Calculated properties

[r2SCAN meta-GGA] Pd3AgAu12 in P4/mmm: unscreened Drude ħω_p = 7.06 eV, −Re(ε)/Im(ε) at a wavelength of 633 nm = 0.56, solar absorptance of an opaque sample = 31 %, daylight transmittance of a 10 nm film = 33 %, width of the energy range where the principal components of Re ε differ in sign = 0.00 eV, absorptive part ε_2 of the interband dielectric function averaged from 800 to 2500 nm = 14
[r2SCAN meta-GGA] CaCu6Ga4 in No. 187: unscreened Drude ħω_p = 5.88 eV, unscreened plasma energy (minimum over polarisation directions) = 5.30 eV, lowest plasmon energy ħω_pl = 13.99 eV, −Re(ε)/Im(ε) at a wavelength of 633 nm = 0.99, solar absorptance of an opaque sample = 26 %, daylight transmittance of a 10 nm film = 31 %